{"compound": "K5LiSbAs", "space_group": "R3m, rhombohedral", "method": "MACE-MPA-0 (machine-learned potential)", "unit-cell volume (hexagonal axes) [Å³]": 851.2, "number of formula units Z": 3}
{"compound": "Sr3Cu2In3", "space_group": "C2/m, monoclinic", "method": "r2SCAN", "cell volume (16 atoms) [Å³]": 449.8}